CaAgBr4 (P21/c) by r²SCAN+rVV10 → unit cell volume (Z = 2) 356.3 Å³
ZnCd3Te4 (P-43m) by DFT-r2SCAN → unit-cell volume (8 atoms) 268.3 Å³
CuClI (C2/m) by r²SCAN+D3(BJ) → conventional cell volume (Z = 4) 310.6 Å³
YZn4Al4P8 (P-3m1) by DFT-r2SCAN → volume of the unit cell (Z = 1) 338.0 Å³, volume per atom 19.88 Å³
Co4Cr4Ge7 (I4/mmm) by DFT-PBE → volume of the unit cell (Z = 4) 814.2 Å³
ZnInSbSe (R3m) by DFT-PBEsol → conventional cell volume (hexagonal axes, 12 atoms) 345.4 Å³, volume per atom 28.78 Å³
HfMoSi2C4 (P3m1) by DFT-HSE06 → volume of the unit cell (8 atoms) 97.95 Å³
NaGaAs (C2/m) by PET-OMat-S (machine-learned potential) → volume of the unit cell (Z = 4) 288.4 Å³
C16H4Br4N4 (P-1) by r²SCAN+D3(BJ) → unit-cell volume 377.9 Å³, number of atoms in the cell 28
Li3B13N13 (Pm) by r²SCAN+rVV10 → conventional cell volume 255.5 Å³, number of atoms in the cell 29
Pb3SnSSe3 (Cm) by DFT-PBEsol → cell volume V 435.1 Å³, number of atoms in the cell 16
SiSTe (P21/c) by rev-vdW-DF2 → conventional cell volume (Z = 4) 344.7 Å³
Y2GaAlGe (Pmmn) by DFT-r2SCAN → volume of the unit cell (10 atoms) 232.2 Å³, volume per atom 23.22 Å³
FeAu(CO3)2 (P-1) by DFT-r2SCAN → unit cell volume (Z = 1) 117.6 Å³, volume per atom 11.76 Å³
GaAl6N4As3 (R3m) by PET-MAD-S 1.6 (machine-learned potential) → conventional cell volume (hexagonal axes) 631.7 Å³, number of formula units Z 3
KMgPO4 (Pna21) by r²SCAN+rVV10 → cell volume (Z = 4) 405.2 Å³
TaCr2Mn (F-43m) by BEEF-vdW → cell volume (Z = 4) 208.5 Å³
MgHg3Se4 (P-43m) by r²SCAN+rVV10 → unit-cell volume (8 atoms) 225.8 Å³
La2O3 (Pnma) by DFT-r2SCAN → unit cell volume (20 atoms) 318.6 Å³
Zr3W2 (I4/mmm) by r²SCAN+SOC → unit cell volume 197.9 Å³, number of atoms in the cell 10, volume per atom 19.79 Å³
W5Ta (P4/mmm) by PET-MAD-S 1.6 (machine-learned potential) → volume of the unit cell 97.42 Å³, number of atoms in the cell 6
Hg5SSeTe3 (Cm) by DFT-r2SCAN → cell volume V (20 atoms) 643.2 Å³
As4O4Cl4 (I-4) by r²SCAN+rVV10 → unit cell volume (Z = 2) 573.6 Å³, volume per atom 23.90 Å³
MnCoPtAu (Pmmm) by HSEsol (remark: not the ground state) → unit cell volume 117.7 Å³, number of atoms in the cell 8
Y2Sc2AlN5 (R-3m) by DFT-PBEsol → volume of the conventional unit cell (hexagonal axes, 30 atoms) 354.8 Å³
Ta3Co (P4/mmm) by PET-OMat-S (machine-learned potential) → volume of the conventional unit cell (Z = 1) 65.19 Å³
InGaSe3 (P63/mmc) by PET-MAD-S 1.6 (machine-learned potential) → unit cell volume (Z = 2) 248.9 Å³
cubic perovskite KYbF3 (Pm-3m) by r²SCAN+rVV10 → cell volume 79.84 Å³, number of formula units Z 1, volume per atom 15.97 Å³
La3Fe2CrO9 (I212121) by r²SCAN+U → unit cell volume 722.4 Å³, number of formula units Z 4
EuF3 (Pnma) by r²SCAN+D4 → unit cell volume 202.4 Å³, number of formula units Z 4, volume per atom 12.65 Å³
Pd3AuN (Pm-3m) by DFT-r2SCAN → volume of the conventional unit cell (Z = 1) 70.40 Å³, volume per atom 14.08 Å³
Pb2HfTiO6 (P4/mmm) by PBE+U → unit cell volume (10 atoms) 135.2 Å³